TiPd₃Au₄ (No. 71) by r2SCAN -> bare Drude plasma energy 4.16 eV, lowest unscreened intraband plasma energy over electric-field directions 2.98 eV, lowest plasmon energy 23.01 eV, −ε_1/ε_2 at 633 nm 0.28, solar absorptance α_s (opaque) 35 %, VLT (10 nm film) 14 %
Ca₄SnP (No. 123) by r2SCAN -> distance to the convex hull 64 meV/atom, cohesive energy E_c 3.38 eV per atom, volumetric mass density 2.78 g cm⁻³, SOC-corrected formation energy -0.883 eV per atom
rocksaline MgMoN₂ by r2SCANh -> calculated E_g 1.28 eV
CaLa₂Te₂ (No. 127) by r2SCAN+rVV10 -> size of the spin moment per lanthanum atom with spin-orbit interaction included 0.14 Bohr magnetons
SbKrF7 (P21/c) by r2SCAN+rVV10 -> 2p-projected electron count per F site in the occupied bands 5.5, occupied F 2p band center relative to the valence band maximum -1.54 eV
Cd₂Ge₂As₃P(110) surface (No. 5), terminated by half a plane of As over Cd, from the bulk band edges by r2SCAN+rVV10 -> surface ionisation energy 4.51 eV
Tl₃NbSe₄ (No. 217) by r2SCAN+rVV10 and r2SCAN -> elastic stiffness constant C11 51.1 GPa, elastic stiffness constant C12 13.4 GPa, elastic stiffness constant C44 3.8 GPa
Fe₃Ni₄Al (No. 139) by HISS -> DOS within ~0.4 eV of E_F 0.325 states/eV per atom, spin polarization near E_F -33.45 %, largest single-site spin moment (m_max) 3.272 Bohr magnetons
KGa(PO4)F (Pna21) by r2SCAN -> r2SCAN BTE mean free path Λ_50 at 50% thermal conductivity accumulation at 300 K 27.0 nm, isotopically pure average lattice thermal conductivity at 300 K (r2SCAN, BTE) 1.84 W/m·K, four-phonon contribution to the total scattering rate of heat-carrying phonons at 300 K (BTE, r2SCAN) 11.5 %
Hf₃Pt (No. 63) by HSE06 (remark: doubtful: it includes the strain energy of another functional's geometry) -> heat of formation -0.60 eV per atom
Cu₂GaCrO₄ (No. 164), temperature: 600 K by r2SCAN+U -> phononic part of the thermal conductivity for heat flow along the crystallographic a axis 14 W/m·K, phonon thermal conductivity along b 14 W/m·K, κ_ph ∥ c 21 W/m·K
Rb₄Ac₃PuS₈ (No. 166) by r2SCAN+rVV10 -> mean atomic volume 31.5 Å3/atom
CoGa₂Al (No. 63) by r2SCAN -> cobalt electric field gradient (V_zz) 5.88 ×10²¹ V/m², EFG asymmetry parameter η at the Co site 0.03, magnitude of C_Q(Co) 59.7 MHz, highest zero-field quadrupole resonance frequency of the Co nuclei 12.8 MHz, gallium electric field gradient (V_zz) -4.86 ×10²¹ V/m², EFG asymmetry parameter η at the Ga site 0.39
GeAsTeSe glass (atomic ratio Ge:As:Te:Se = 44:26:10:20) by r2SCAN with HSE06's shift (remark: a learned potential made the glass) -> optical constant n at 1550 nm 4.152
CuAgZn₃ (No. 62) by r2SCAN -> bare Drude plasma energy 8.36 eV, lowest unscreened intraband plasma energy over electric-field directions 8.02 eV, lowest plasmon energy 11.43 eV, −ε_1/ε_2 at 633 nm 0.90, solar absorptance α_s (opaque) 22 %, VLT (10 nm film) 20 %
film of tetragonal silver gallium sulfide (110) on tetragonal silver aluminum sulfide (110), fit 2 by r2SCAN+rVV10 with HSE06 band edges -> valence-band offset (AgGaS₂ minus AgAlS₂) 0.347 eV, conduction-band offset (AgGaS₂ minus AgAlS₂) -0.574 eV
CrTaO₄ (No. 14) by r2SCAN+U -> density of states effective mass for electrons 1.2 m₀, electron effective density of states (Nc) at 300 K 3.4e+19 per cm³, energy of the next same-spin conduction band above the lowest conduction band 0.00 eV, effective mass of a hole (m*_h) 5.0 m₀, hole density-of-states effective mass 4.9 m₀, effective valence band density of states (300 K) 2.7e+20 per cm³
CoAu₃Al₆ (No. 156), neutral Au monovacancy (next to 8 Al and 3 Au), 40-site supercell, all Δμ = 0 relative to the elemental phases by r2SCAN (remark: doubtful) -> formation enthalpy 1.35 eV
NiCoO₂ (No. 166), (0001) plane strained biaxially by +2.4% by MACE-MPA-0 (machine-learned potential) -> lowest Γ-point phonon frequency excluding acoustic modes (imaginary reported as negative) 132.6 cm^-1
TiWFe4 (F-43m) by r2SCAN -> ⟨V_Bader⟩(Ti) 9.8 Å3, ⟨V_Bader⟩(W) 18.5 Å3, ⟨V_Bader⟩(Fe) 12.3 Å3
Y₆Au₅Ga (No. 71) by r2SCAN -> 4p-projected electron count per Ga site in the occupied bands 2.6, occupied Ga 4p band centre relative to E_F -1.95 eV
C49 zirconium disilicide (021) deposited on orthorhombic platinum silicide (101) by r2SCAN+rVV10 -> work per unit area to separate the interface into two free surfaces 2.89 J/m², smallest cross-interface atomic separation 2.40 Å, work function of ZrSi₂ minus that of PtSi -0.25 eV
Sr2GeSiN4 (I-4) by HSE06 -> volumetric mass density 5.035 g cm⁻³, average distance from each atom to its closest neighbor 1.980 Å, a 5.518 Å, c 7.191 Å, mean distance between the strontium site and the 4 closest atoms 2.596 Å
BaAu (No. 221) by r2SCAN -> 5p-projected electron count per Ba site in the occupied bands 6.0, occupied Ba 5p band centre relative to E_F -14.36 eV, 5d-projected electron count per Au site in the occupied bands 9.9, occupied Au 5d band centre relative to E_F -4.58 eV
GaAlP₂ (No. 115) by GFN1-xTB (tight binding) -> mean atomic volume 21.9 Å3/atom
Mg₅ZnN₄ (No. 59) by r2SCAN -> avg. on-site spring constant k of Mg 175 N/m, avg. on-site spring constant k of Zn 151 N/m, avg. on-site spring constant k of N 197 N/m
CsTlBr3 (Fm-3m), (111) surface by r2SCAN+rVV10 -> specific surface energy 0.17 J/m²
Ba₅AuZn₄ (No. 123), -0.75% [100] uniaxial strain by r2SCAN+rVV10+SOC -> calculated E_g 0.00 eV
HfZr2Ge2 (P4/mbm) by r2SCAN -> mean atomic volume 19.3 Å3/atom
LaPt2Si2 (P4/nmm), (101) surface, ending in half a plane of La over PtSi by r2SCAN -> Δz of surface La (positive away from the slab center) -0.19 Å
SrCuTeₓS₁₋ₓF (x = 0.5) (No. 129), random mixed crystal by HSE06 (remark: The cell didn't keep the structure that is given, since its atoms moved up to 1.4 Å from their sites, so its values are those of a distorted form) -> calculated E_g 2.51 eV
CuCrTiS₄ (No. 8) by r2SCAN -> magnetic moment 0.00 μB/atom